Q: What does GGA-PBEsol give for Ge2ZrSnO6 (space group #123)?
A: The unit cell volume (10 atoms) is 133.0 Å³.

Q: What does r²SCAN give for IrIn2 (space group Fddd)?
A: The unit cell volume (Z = 16) is 959.0 Å³.

Q: What does LDA give for TiSi2 (space group I4/mmm)?
A: The unit cell volume (Z = 2) is 82.14 Å³.

Q: What does r2SCAN+rVV10 give for BaY2Se3 (space group #164)?
A: The unit cell volume is 161.2 Å³ and the number of atoms in the cell is 6.

Task: estimate the r2SCAN+rVV10 result for KC4N3 (space group R3m).
Answer: unit cell volume (hexagonal axes, Z = 6) 583.7 Å³

Task: estimate the GGA-PBEsol result for antifluorite Mg2Pb.
Answer: unit cell volume (Z = 4) 318.4 Å³

Task: estimate the PET-OMat-S (machine-learned potential) result for Ga2AsBi (space group #115).
Answer: unit cell volume (4 atoms) 114.2 Å³

Task: estimate the revPBE+D3 result for Ni2ZrAl (space group #225).
Answer: unit cell volume 219.2 Å³ and number of formula units Z 4

Q: What does r²SCAN give for TiTa3C (space group P21/m)?
A: The unit cell volume (Z = 16) is 1227 Å³.

Q: What does PET-MAD-S 1.6 (machine-learned potential) give for Ta3NbP4 (space group #5)?
A: The unit cell volume is 252.4 Å³, the number of formula units Z is 2 and the volume per atom is 15.78 Å³.

Task: estimate the r²SCAN result for MgWN2 (space group #187).
Answer: unit cell volume (Z = 6) 234.0 Å³

Q: What does r²SCAN give for PbZrO3 (space group #99)?
A: The unit cell volume is 73.22 Å³ and the number of atoms in the cell is 5.

Task: estimate the rVV10 result for Si4H11NO2Te (space group #31).
Answer: unit cell volume (38 atoms) 528.1 Å³

Q: What does r²SCAN give for Ba3Pt4As4 (space group #71)?
A: The unit cell volume (22 atoms) is 500.7 Å³ and the volume per atom is 22.76 Å³.

Task: estimate the HSE06 result for V4CoNi3Si4 (space group #25).
Answer: unit cell volume (Z = 1) 158.6 Å³

Task: estimate the r²SCAN result for PbTiF6 (space group #148).
Answer: unit cell volume (hexagonal axes, Z = 3) 311.0 Å³ and volume per atom 12.96 Å³

Task: estimate the GGA-PBEsol result for Hf2IrSi2 (space group #127).
Answer: unit cell volume 159.4 Å³, number of atoms in the cell 10 and volume per atom 15.94 Å³

Task: estimate the MACE-MPA-0 (machine-learned potential) result for Sn5PbS4Se2 (space group Amm2).
Answer: unit cell volume 637.5 Å³ and number of formula units Z 2

Task: estimate the r2SCANh result for K2Cd(TeO3)2 (space group R-3m).
Answer: unit cell volume (hexagonal axes) 587.4 Å³ and number of formula units Z 3

Task: estimate the r2SCAN+rVV10 result for C8H17NO8 (space group #2).
Answer: unit cell volume (68 atoms) 544.7 Å³

Task: estimate the rev-vdW-DF2 result for NbSnS3Se (space group #6).
Answer: unit cell volume (6 atoms) 137.5 Å³ and volume per atom 22.92 Å³

Task: estimate the r²SCAN result for Ni3GaAl2 (space group P-3m1).
Answer: unit cell volume 70.68 Å³ and number of atoms in the cell 6

Task: estimate the r²SCAN result for NiScO3 (space group #14).
Answer: unit cell volume 190.4 Å³, number of atoms in the cell 20 and volume per atom 9.520 Å³

Q: What does AM05 give for Ti2Co3Al (space group #166)?
A: The unit cell volume (hexagonal axes, 18 atoms) is 223.2 Å³ and the volume per atom is 12.40 Å³.